monoclinic LiGeTaO5 (P21/c) / r²SCAN / constant-volume heat capacity at 50 K 20.8 J/(mol K) / constant-volume heat capacity at 100 K 58.4 J/(mol K) / constant-volume heat capacity at 200 K 114.4 J/(mol K) / constant-volume heat capacity at 298 K 145.6 J/(mol K) / constant-volume heat capacity at 600 K 181.6 J/(mol K) / constant-volume heat capacity at 1000 K 192.0 J/(mol K)
hexagonal SrIr (P63/mmc) / r2SCAN+rVV10 / energy above the ground-state hull 42 meV per atom / cohesive energy 5.03 eV/atom / DOS at the Fermi level 0.73 per eV per atom / Sommerfeld parameter γ from the bare DOS at E_F 3.44 mJ/(mol K²) / density ρ 7.05 g/cm^3 / formation enthalpy with spin-orbit coupling -0.255 eV/atom
Cu2SO4 (C2/c) / r²SCAN / 50 K vibrational entropy 23.8 J/(mol K) / 100 K vibrational entropy 60.2 J/(mol K) / 200 K vibrational entropy 118.3 J/(mol K) / 298 K vibrational entropy 163.1 J/(mol K) / 600 K vibrational entropy 260.4 J/(mol K) / 1000 K vibrational entropy 343.0 J/(mol K) [measured: Cu2SO4 (Fddd): standard entropy 43.6 cal/(mol K) (298 K)]
monoclinic La6SnGe2Te3 (C2/m) / r2SCAN+rVV10 / energy above the ground-state hull 21 meV per atom / cohesive energy 5.17 eV/atom / DOS at the Fermi level 0.11 per eV per atom / Sommerfeld parameter γ from the bare DOS at E_F 3.1 mJ/(mol K²) / density ρ 6.14 g/cm^3 / formation enthalpy with spin-orbit coupling -1.464 eV/atom
hexagonal BaAuBi (P63/mmc) / r2SCAN+rVV10 / energy above the ground-state hull 0.0 meV per atom / cohesive energy 3.78 eV/atom / DOS at the Fermi level 0.04 per eV per atom / Sommerfeld parameter γ from the bare DOS at E_F 0.27 mJ/(mol K²) / density ρ 9.33 g/cm^3 / formation enthalpy with spin-orbit coupling -0.899 eV/atom
monoclinic MnFe2Pt3 (P2/m), on the lattice of MnFe2Ni3 / PBEsol+DMFT / coefficient of the T-linear term in the electronic heat capacity 35.730 mJ/(mol K²)
hexagonal Ti3GeC2 (P63/mmc) / r²SCAN / energy above the ground-state hull 0.0 meV per atom / cohesive energy 6.48 eV/atom / DOS at the Fermi level 0.33 per eV per atom / Sommerfeld parameter γ from the bare DOS at E_F 4.62 mJ/(mol K²) / density ρ 5.42 g/cm^3 [measured: Sommerfeld coefficient 6.42 mJ/(mol K²) (MAX phase, low-temperature heat capacity), density 5.55 g/cm³ (theoretical density from lattice parameters)]
Ti5C4N (R-3m) / r2SCAN, harmonic, at constant volume / harmonic heat capacity C_V at 298 K (r2SCAN) 172 J/(mol K)